Simulation summary

With DFT (r2SCAN), we obtain for BaCa₂Al₉ (R-3m, no. 166) a CIELAB lightness of 84, an a* of 2, a b* of 0.00 and a CIELAB chroma C* of 2. Calculations on Cs2PaNpSe6 (Fm-3m) with r2SCAN+rVV10 yield a cell volume per atom of 33 Å^3/atom. Calculations on holes in GeSi2O6 (C2/c) with r2SCAN+SOC yield a S at carrier concentration 1e+18 cm⁻³ and T = 600 K of 750 μV K⁻¹, a S at carrier concentration 1e+19 cm⁻³ and T = 600 K of 552 μV K⁻¹, a S at carrier concentration 1e+20 cm⁻³ and T = 600 K of 355 μV K⁻¹ and a S at carrier concentration 1e+21 cm⁻³ and T = 600 K of 174 μV K⁻¹. Calculations on PbBiVO₅ (P-1, no. 2) (-1.5% uniaxial strain along [001], other dimensions held) with DFT (r2SCAN) (remark: without LO-TO splitting) yield a top zone-centre optical mode of 866 1/cm. Calculations on La₈MgZn₂ (C2/m, no. 12) with DFT (r2SCAN) yield an average QTAIM atomic volume of La of 32.7 Å3, an average QTAIM atomic volume of Mg of 33.0 Å3 and an average QTAIM atomic volume of Zn of 30.7 Å3. With r2SCAN+rVV10, we obtain for Tl₂SbI₅ (C2/m, no. 12) a number of 5p electrons per iodine atom in filled states of 5.2 and an occupied I 5p band center relative to the valence band maximum of -1.85 eV. With DFT (r2SCAN), we obtain for YOsIr(001) surface (Imma, no. 74) a surface energy per unit area of 2.2 J m⁻². With DFT (r2SCAN), we obtain for Y₂TaO₄(PO₄) (I-4m2, no. 119) a formation energy per atom of -3.3 eV per atom. Calculations on CaYCuSeS₂ (Cmcm, no. 63) with DFT (r2SCAN) yield a Froehlich coupling parameter of the electron polaron of 1.89, a binding energy of the electron polaron of 64 meV, a polaron mass for electrons of 1.3 m_0, a Fröhlich coupling constant α for holes of 2.01, a polaron binding energy for holes of 69 meV and a m* (hole polaron) of 1.6 m_0. With DFT (r2SCAN), we obtain for La₃MnGaS₇ (P6₃, no. 173) a Ga–S nearest-neighbor distance of 2.23 Å, a Mn–S nearest-neighbor distance of 2.56 Å and a La–S nearest-neighbor distance of 2.87 Å. Calculations on Fr₃Sb₂Cl₉ (P-3m1, no. 164) with r2SCAN+rVV10 yield a formation energy per atom of -1.7 eV per atom. With r2SCAN+rVV10, we obtain for Cu₁₂Cd₆Sn₅MoTe₁₈Se₅Br (P1, no. 1) a formation energy per atom of -0.2 eV per atom.